First-principles data

Q: What does DFT (r2SCAN) give for tetragonal RuAl₅ intermetallic (P4/mmm, tetragonal)?
A: The unit-cell volume is 91.41 Å³ and the number of formula units Z is 1.

Task: estimate the r2SCAN0 result for melilite-type Sr₂CdGe₂OS₆.
Answer: unit-cell volume 578.4 Å³ and number of formula units Z 2

Q: What does PET-OMAD-S (machine-learned potential) give for tetragonal Hf₄CuZn₃ intermetallic (P4/mmm, tetragonal)?
A: The unit-cell volume is 137.0 Å³ and the number of atoms in the cell is 8.

Task: estimate the DFT-PBE result for double perovskite Cs₂InSbBr₆.
Answer: unit-cell volume 1660 Å³ and number of formula units Z 4

Task: estimate the DFT (r2SCAN) result for LaZnO2 (P-3m1).
Answer: unit-cell volume 156.4 Å³ and number of atoms in the cell 8

Task: estimate the DFT-PBE result for rhombohedral ordered MnSe₀.₇₅S₀.₂₅ (R3m, rhombohedral).
Answer: unit-cell volume (hexagonal axes, 24 atoms) 583.4 Å³

Q: What does DFT (LDA) give for monoclinic Fe₂NiCu intermetallic (Cm, monoclinic)?
A: The unit-cell volume (Z = 2) is 84.30 Å³.

Q: What does DFT-PBEsol give for Ta2Co (I4/mcm)?
A: The unit-cell volume is 180.6 Å³ and the number of formula units Z is 4.

Q: What does DFT (r2SCAN) give for rhombohedral MgTi₂C (magnesium titanium carbide) (R3̄m, rhombohedral)?
A: The unit-cell volume (hexagonal axes, Z = 3) is 184.2 Å³.

Task: estimate the PET-OMat-S (machine-learned potential) result for trigonal ordered In₀.₇₅Ga₀.₁₂₅Al₀.₁₂₅N (P3m1, trigonal).
Answer: unit-cell volume 235.4 Å³, number of atoms in the cell 16 and volume per atom 14.71 Å³

Q: What does DFT (r2SCAN) give for orthorhombic Au₄In₃Ge (gold indium germanide) (Pmm2, orthorhombic)?
A: The unit-cell volume is 163.9 Å³, the number of formula units Z is 1 and the volume per atom is 20.49 Å³.

Task: estimate the PET-MAD-S 1.6 (machine-learned potential) result for monoclinic ZrTi₂Te₄ (zirconium titanium telluride) (C2/m, monoclinic).
Answer: unit-cell volume (14 atoms) 364.8 Å³ and volume per atom 26.06 Å³